First-principles data

Calculations on beta-SnS [Cmcm] with derived from a calculation of masses (PBEsol's bands fitted to HSE06's, without spin-orbit coupling) yield a limited electron m*$_{DOS}$ (HSE06) of 0.37 m0.